Computed values

tungsten(IV) sulfide (WS$_{2}$) in #194 | PBE+D3(BJ) | conventional cell volume (6 atoms): 104.5 Å³
Sr5CaGe2H4 in Amm2 | r2SCANh | conventional cell volume (24 atoms): 590.9 Å³